DFT results

crystal	symmetry	functional	ħω_p (intraband, unscreened) [eV]	minimum unscreened ħω_p over polarizations [eV]	−Re(ε)/Im(ε) at a wavelength of 633 nm	total solar absorptance of an opaque surface [%]	daylight transmittance of a 10 nm film [%]	⟨ε2^inter⟩ (800–2500 nm)
MgPtAu2	P4/mmm	r2SCAN	5.33	4.28	0.38	36	22	36